We ran GGA-PBE on ordered Ga₀.₂₅In₀.₇₅N in Cm and found that its cell volume V is 239.3 Å³ and its number of atoms in the cell is 16.

We ran r²SCAN on V₆MnCo in Pm-3 and found that its cell volume V is 99.34 Å³, its number of atoms in the cell is 8 and its volume per atom is 12.42 Å³.

When KB₂PO₆ in P-1 is calculated with HSE, the cell volume V (Z = 1) is 107.0 Å³ and the volume per atom is 10.70 Å³.

When CaMg₅Cu₂ in Immm is calculated with PET-OMat-S (machine-learned potential), the cell volume V is 347.7 Å³, the number of formula units Z is 2 and the volume per atom is 21.73 Å³.

We ran GGA-PBE on diamond cubic silicon and found that its cell volume V is 163.5 Å³ and its number of atoms in the cell is 8.

We ran r²SCAN on Y2Fe2In in Cmmm and found that its cell volume V (10 atoms) is 207.2 Å³.

We ran r2SCAN+rVV10 on Na₂SO₄·8H₂O in P-1 and found that its cell volume V (62 atoms) is 515.2 Å³.

We ran PET-MAD-S 1.6 (machine-learned potential) on Cu₄SrCS in P-6m2 and found that its cell volume V is 119.0 Å³ and its number of formula units Z is 1.

We ran GGA-PBEsol on GaB₂N₂P in P3m1 and found that its cell volume V is 58.09 Å³ and its number of atoms in the cell is 6.

When Cr₃Pd₁₃ in Amm2 is calculated with r²SCAN, the cell volume V (Z = 2) is 472.3 Å³.

When Mn₃Co₂ in C2/c is calculated with MEAM (force field), the cell volume V (Z = 4) is 232.0 Å³.

When LuYO₂(O₂) in Cm is calculated with r2SCAN+rVV10, the cell volume V (Z = 2) is 149.4 Å³.

When VCo₂ in Fd-3m is calculated with GGA-PBEsol, the cell volume V (24 atoms) is 264.4 Å³.

When Cs₂TeI₄Br₂ in I4/mmm is calculated with r2SCAN+rVV10, the cell volume V is 748.8 Å³ and the number of formula units Z is 2.

We ran GAM on Co₂NiGa in P4/mmm and found that its cell volume V is 46.85 Å³ and its number of atoms in the cell is 4.

When CuZnCoFeS4 in P2 is calculated with r2SCAN+rVV10, the cell volume V is 1449 Å³, the number of atoms in the cell is 80 and the volume per atom is 18.11 Å³.